HSE06+SOC predicts that hole transport in SnGeO4 in Cmmm, No. 65 has a thermopower at 900 K for a doping level of 1e+18 cm⁻³ of 696 uV/K, a thermopower at 900 K for a doping level of 1e+19 cm⁻³ of 498 uV/K, a thermopower at 900 K for a doping level of 1e+20 cm⁻³ of 304 uV/K and a thermopower at 900 K for a doping level of 1e+21 cm⁻³ of 139 uV/K.

r²SCAN+SOC predicts that holes in Ca2ScNbO6 in P21/c (remark: The holes are so heavy that they may hop rather than move in bands, which the calculation assumes) has a thermopower at 900 K for a doping level of 1e+18 cm⁻³ of 930 uV/K, a thermopower at 900 K for a doping level of 1e+19 cm⁻³ of 732 uV/K, a thermopower at 900 K for a doping level of 1e+20 cm⁻³ of 534 uV/K and a thermopower at 900 K for a doping level of 1e+21 cm⁻³ of 337 uV/K.

r²SCAN+SOC predicts that hole transport in Be(H2PO2)2 in P41212, No. 92 has a thermopower at 900 K for a doping level of 1e+18 cm⁻³ of 794 uV/K, a thermopower at 900 K for a doping level of 1e+19 cm⁻³ of 595 uV/K, a thermopower at 900 K for a doping level of 1e+20 cm⁻³ of 397 uV/K and a thermopower at 900 K for a doping level of 1e+21 cm⁻³ of 199 uV/K.

r²SCAN+SOC gives hole transport in In2Te2S in I41md, No. 109 a thermopower at 900 K for a doping level of 1e+18 cm⁻³ of 700 uV/K, a thermopower at 900 K for a doping level of 1e+19 cm⁻³ of 502 uV/K, a thermopower at 900 K for a doping level of 1e+20 cm⁻³ of 308 uV/K and a thermopower at 900 K for a doping level of 1e+21 cm⁻³ of 122 uV/K.

r²SCAN+SOC predicts that electron carriers in Pd3P2Se6S2 in P-3m1, No. 164 has a thermopower at 900 K for a doping level of 1e+18 cm⁻³ of -684 uV/K, a thermopower at 900 K for a doping level of 1e+19 cm⁻³ of -488 uV/K, a thermopower at 900 K for a doping level of 1e+20 cm⁻³ of -297 uV/K and a thermopower at 900 K for a doping level of 1e+21 cm⁻³ of -131 uV/K.

HSE06+SOC gives hole transport in YbClF in P4/nmm, No. 129 (remark: The holes are so heavy that they may hop rather than move in bands, which the calculation assumes) a thermopower at 900 K for a doping level of 1e+18 cm⁻³ of 1030 uV/K, a thermopower at 900 K for a doping level of 1e+19 cm⁻³ of 831 uV/K, a thermopower at 900 K for a doping level of 1e+20 cm⁻³ of 633 uV/K and a thermopower at 900 K for a doping level of 1e+21 cm⁻³ of 434 uV/K.

HSE06+SOC gives hole transport in CaB4O6F2 in P-1, No. 2 (remark: The holes are so heavy that they may hop rather than move in bands, which the calculation assumes) a thermopower at 900 K for a doping level of 1e+18 cm⁻³ of 827 uV/K, a thermopower at 900 K for a doping level of 1e+19 cm⁻³ of 628 uV/K, a thermopower at 900 K for a doping level of 1e+20 cm⁻³ of 430 uV/K and a thermopower at 900 K for a doping level of 1e+21 cm⁻³ of 226 uV/K.

HSE06+SOC predicts that electron carriers in Sr3MoO6 in C2/m, No. 12 has a thermopower at 900 K for a doping level of 1e+18 cm⁻³ of -745 uV/K, a thermopower at 900 K for a doping level of 1e+19 cm⁻³ of -546 uV/K, a thermopower at 900 K for a doping level of 1e+20 cm⁻³ of -351 uV/K and a thermopower at 900 K for a doping level of 1e+21 cm⁻³ of -170 uV/K.

r²SCAN+SOC gives electron carriers in In2AlSb3 in I-4m2, No. 119 (remark: The undoped crystal's own electrons and holes change the coefficient by 10 μV/K or more up to 10¹⁸ per cm³ at 900 K, and the second set's often at heavier doping and lower temperature too. Those values hang on the gap, and on giving electrons and holes the same relaxation time. r2SCAN usually makes a gap too narrow. HSE06 gives these bands a gap of 0.70 eV) a thermopower at 900 K for a doping level of 1e+18 cm⁻³ of -351 uV/K, a thermopower at 900 K for a doping level of 1e+19 cm⁻³ of -271 uV/K and a thermopower at 900 K for a doping level of 1e+20 cm⁻³ of -183 uV/K.

r²SCAN+SOC gives electrons in BaCa2V2O8 in R-3 (remark: The electrons are so heavy that they may hop rather than move in bands, which the calculation assumes) a thermopower at 900 K for a doping level of 1e+18 cm⁻³ of -864 uV/K, a thermopower at 900 K for a doping level of 1e+19 cm⁻³ of -665 uV/K, a thermopower at 900 K for a doping level of 1e+20 cm⁻³ of -467 uV/K and a thermopower at 900 K for a doping level of 1e+21 cm⁻³ of -268 uV/K.

r²SCAN+SOC gives hole transport in Cu2Al2Se3S in C2, No. 5 a thermopower at 900 K for a doping level of 1e+18 cm⁻³ of 759 uV/K, a thermopower at 900 K for a doping level of 1e+19 cm⁻³ of 561 uV/K, a thermopower at 900 K for a doping level of 1e+20 cm⁻³ of 367 uV/K and a thermopower at 900 K for a doping level of 1e+21 cm⁻³ of 198 uV/K.

HSE06+SOC gives electron carriers in GaVO4 in Cmcm, No. 63 a thermopower at 900 K for a doping level of 1e+18 cm⁻³ of -879 uV/K, a thermopower at 900 K for a doping level of 1e+19 cm⁻³ of -680 uV/K, a thermopower at 900 K for a doping level of 1e+20 cm⁻³ of -482 uV/K and a thermopower at 900 K for a doping level of 1e+21 cm⁻³ of -284 uV/K.

HSE06+SOC gives hole transport in TlHgCl3 in Pnma, No. 62 a thermopower at 900 K for a doping level of 1e+18 cm⁻³ of 727 uV/K, a thermopower at 900 K for a doping level of 1e+19 cm⁻³ of 528 uV/K, a thermopower at 900 K for a doping level of 1e+20 cm⁻³ of 331 uV/K and a thermopower at 900 K for a doping level of 1e+21 cm⁻³ of 138 uV/K.

HSE06+SOC predicts that hole transport in HgZn2Se3 in Cc, No. 9 has a thermopower at 900 K for a doping level of 1e+18 cm⁻³ of 660 uV/K, a thermopower at 900 K for a doping level of 1e+19 cm⁻³ of 463 uV/K, a thermopower at 900 K for a doping level of 1e+20 cm⁻³ of 272 uV/K and a thermopower at 900 K for a doping level of 1e+21 cm⁻³ of 116 uV/K.

HSE06+SOC predicts that hole transport in β-CuI in P-3m1, No. 164 has a thermopower at 900 K for a doping level of 1e+18 cm⁻³ of 636 uV/K, a thermopower at 900 K for a doping level of 1e+19 cm⁻³ of 438 uV/K, a thermopower at 900 K for a doping level of 1e+20 cm⁻³ of 252 uV/K and a thermopower at 900 K for a doping level of 1e+21 cm⁻³ of 119 uV/K.

HSE06+SOC gives electron carriers in Ba2CaGa2P4 in C2/m, No. 12 a thermopower at 900 K for a doping level of 1e+18 cm⁻³ of -422 uV/K, a thermopower at 900 K for a doping level of 1e+19 cm⁻³ of -397 uV/K, a thermopower at 900 K for a doping level of 1e+20 cm⁻³ of -214 uV/K and a thermopower at 900 K for a doping level of 1e+21 cm⁻³ of -41 uV/K.